Computed values

Al1 Ga2 Te3 (space group C2/m), conduction electrons
functional: HSE06+SOC
maximum PF/τ at room temperature: 14 ×10¹⁰ W/(m K² s)
maximum PF/τ at 600 K: 45 ×10¹⁰ W/(m K² s)
maximum PF/τ at 900 K: 78 ×10¹⁰ W/(m K² s)

Ag1 Te2 Tm1 (space group P4̄2₁m), p-type conduction
functional: HSE06
highest power factor normalised by the relaxation time at room temperature with a Seebeck coefficient of magnitude no less than 100 microvolts per K: 2.5 ×10¹⁰ W/(m K² s)
highest power factor normalised by the relaxation time at 600 K with a Seebeck coefficient of magnitude no less than 100 microvolts per K: 19 ×10¹⁰ W/(m K² s)

Ag1 S1 Tl1 (space group Pnma), conduction electrons
functional: HSE06+SOC
maximum PF/τ at 600 K: 25 ×10¹⁰ W/(m K² s)
maximum PF/τ at 900 K: 43 ×10¹⁰ W/(m K² s)

Al2 Se3 (space group Cc), p-type conduction
functional: HSE06+SOC
maximum PF/τ at room temperature: 11 ×10¹⁰ W/(m K² s)
maximum PF/τ at 600 K: 23 ×10¹⁰ W/(m K² s)
maximum PF/τ at 900 K: 30 ×10¹⁰ W/(m K² s)

Cl2 Ge3 La3 (space group C2/m), conduction electrons
functional: r²SCAN+SOC
remark: The undoped crystal's own electrons and holes change the coefficient by 10 μV/K or more up to 10²¹ per cm³ at 300 K, up to 10²¹ at 600 K and up to 10²¹ at 900 K, and the second set's often at heavier doping and lower temperature too. Those values hang on the overlap, and on giving electrons and holes the same relaxation time. r2SCAN can close a real gap. HSE06 gives these bands no gap
maximum PF/τ at room temperature: 0.65 ×10¹⁰ W/(m K² s)
maximum PF/τ at 600 K: 2.8 ×10¹⁰ W/(m K² s)
maximum PF/τ at 900 K: 6.8 ×10¹⁰ W/(m K² s)

Al1 O6 Te1 Y1 (space group P3̄1c), conduction electrons
functional: HSE06+SOC
highest power factor normalised by the relaxation time at room temperature with a Seebeck coefficient of magnitude no less than 100 microvolts per K: 2.9 ×10¹⁰ W/(m K² s)
highest power factor normalised by the relaxation time at 600 K with a Seebeck coefficient of magnitude no less than 100 microvolts per K: 19 ×10¹⁰ W/(m K² s)

Al2 N2 O3 Si1 Sr1 (space group P2₁2₁2₁), conduction electrons
functional: HSE06+SOC
maximum PF/τ at 600 K: 7.2 ×10¹⁰ W/(m K² s)
maximum PF/τ at 900 K: 13 ×10¹⁰ W/(m K² s)

S1 Se1 Sn2 (space group Pmn2₁), p-type conduction
functional: r²SCAN+SOC
remark: The undoped crystal's own electrons and holes change the coefficient by 10 μV/K or more up to 10¹⁸ per cm³ at 900 K, and the second set's often at heavier doping and lower temperature too. Those values hang on the gap, and on giving electrons and holes the same relaxation time. r2SCAN usually makes a gap too narrow. HSE06 gives these bands a gap of 1.01 eV
maximum PF/τ at room temperature: 9.3 ×10¹⁰ W/(m K² s)
maximum PF/τ at 600 K: 19 ×10¹⁰ W/(m K² s)
maximum PF/τ at 900 K: 31 ×10¹⁰ W/(m K² s)